We ran r²SCAN+rVV10 on beta-MgCl2 in P-3m1 (at 300 K) and found that its lattice thermal conductivity is 7.5 W/(m K), its isotopically pure lattice thermal conductivity is 7.7 W/(m K), its lattice thermal conductivity in 100 nm grains is 5.8 W/(m K), its lattice thermal diffusivity is 4.4 mm²/s, its isochoric heat capacity is 1.71 MJ/(m³ K) and its heat capacity weighted anharmonic linewidth percent of frequency is 2.1.

We ran r²SCAN+rVV10 on ordered Cd₀.₅Zn₀.₅SnSb₂ in I4̄ (at T = 300 K) and found that its lattice thermal conductivity (a) is 7.2 W/(m K), its lattice thermal conductivity (b) is 7.2 W/(m K) and its lattice thermal conductivity (c) is 6.9 W/(m K).

We ran r²SCAN on CaTi(BO₃)₂ in R3̄ (at T = 300 K) and found that its lattice thermal conductivity is 8.9 W/(m K), its isotopically pure lattice thermal conductivity is 9.0 W/(m K), its lattice thermal conductivity in 100 nm grains is 6.5 W/(m K), its lattice thermal diffusivity is 3.6 mm²/s, its isochoric heat capacity is 2.51 MJ/(m³ K) and its heat capacity weighted anharmonic linewidth percent of frequency is 1.5.

When PbNi(SeO3)2 in Cmc21 (at 300 K) is calculated with r²SCAN+U, the lattice thermal conductivity (a) is 1.7 W/(m K), the lattice thermal conductivity (b) is 1.3 W/(m K) and the lattice thermal conductivity (c) is 0.64 W/(m K).